Calculated properties

scheelite-type yttrium orthovanadate by DFT-r2SCAN => net magnetic moment μ 0.00 μ_B/atom
Nb-Ni compound NbNi8 in I4/mmm by DFT-r2SCAN => net magnetic moment μ 0.27 μ_B/atom
RuNa2SbO6 in C2/m by DFT-r2SCAN => net magnetic moment μ 0.00 μ_B/atom
barium lutetium niobium oxide BaLuNbO5 in Amm2 by DFT-HSE06 => net magnetic moment μ 0.00 μ_B/atom